formula, symmetry, system, theory, remark, result
Cs2NiBrCl5, "I4mm, No. 107", +1.2% isotropic strain within the (001) plane, r2SCAN, doubtful, mean electron mass 1.10 m_e
ZrNb3Sn2C2 (10-10), "P3m1, No. 156", "top layer Sn (out of ZrNbSn), then 2 Nb (out of Nb2Sn) and 2 C", r2SCAN, -, work function 3.68 eV
CoPt2, Immm, -, r2SCAN, -, energy of formation -0.10 eV/atom
Y4Au5Zn3, "Pm, No. 6", -, r2SCAN, -, states at Fermi level with spin-orbit coupling 0.53 per eV per atom
Hf2NbPd, "P4/mmm, No. 123", -, r2SCAN, "metallic, and in good metals electrons carry most of the heat", bulk over shear modulus 3.67; longitudinal sound speed 4.05 km/s; transverse sound speed 1.81 km/s; mean sound speed 2.05 km/s; Debye temperature 229 K; minimum lattice thermal conductivity 0.60 W/(m K)
ordered Mg0.5Cd0.5SnAs2, "I-4, No. 82", indium atom occupying a tin lattice site, "the study of a defect (r²SCAN+rVV10, against HSE06's band edges)", -, "defect's formation energy in mid-gap, under the growth that favours it 0.54 eV"
TlErTe2, "R-3m, No. 166", -, r²SCAN+rVV10, -, bulk over shear modulus 1.63; longitudinal sound speed 2.95 km/s; transverse sound speed 1.71 km/s; mean sound speed 1.90 km/s; Debye temperature 176 K; minimum lattice thermal conductivity 0.34 W/(m K)
Aurivillius-phase SrBi2Ta2O9, "Cmc21, No. 36", hydrogen at an interstitial site, r²SCAN with HSE06 band edges, further charges may be stable, transition level above valence band (+1/-1) 3.74 eV; transition level below conduction band (+1/-1) 0.01 eV
rhombohedral Y2Fe17, "R-3m, No. 166", -, r2SCAN, -, mean Bader basin volume (Y) 14.7 Å³; mean Bader basin volume (Fe) 13.6 Å³
Cs2U2O7, "C2/m, No. 12", +2.25% isotropic strain within the (001) plane, B3PW91, -, calculated smallest direct gap 3.745 eV
Ag3Sn2Ge3P6, "I-43m, No. 217", "hydrogen at an interstitial site, Δμ at the growth limit of lowest defect ΔHf", r²SCAN with HSE06 band edges, -, formation energy with Fermi level at valence band top (charge +1) 1.49 eV; formation energy with Fermi level at valence band top (charge -1) 2.09 eV
Ba2CaGa2, "R-3m, No. 166", -, r2SCAN, -, permittivity at 633 nm (ε1) 4.2; permittivity at 633 nm (ε2) 14